compound & symmetry & theory & result \\
\hline
rhombohedral CuGdO$_{2}$ & R$\bar{3}$m, rhombohedral & DFT-r2SCAN & volume of the unit cell (hexagonal axes) 192.0 Å³; number of atoms in the cell 12; volume per atom 16.00 Å³ \\
cubic Bi$_{3}$Ba & Pm$\bar{3}$m, cubic & PET-OMAD-S (machine-learned potential) & volume of the unit cell 129.6 Å³; number of formula units Z 1 \\